First-principles data

| Formula | Symmetry | Case | Method | Result |
|---|---|---|---|---|
| Ba2GeTe2S2 | #11 | (001) facet, terminated by Ba over Te and 2 S, from the bulk band edges | DFT-HSE06 | E_vac − E_VBM 3.9 eV |
| Sr3P2S8 | #164 | - | DFT-HSE06 | calculated minimum vertical gap between the valence and conduction bands 2.68 eV; bandgap calculated with spin–orbit coupling (SOC) 2.67 eV |
| KVWO6 | #9 | - | DD-r²SCANH with spin-orbit coupling | calculated band gap 4.3 eV |
| CaNi4Au8 | #12 | - | DFT-r2SCAN | density of states within about 0.4 eV of the Fermi energy 0.730 states/eV per atom |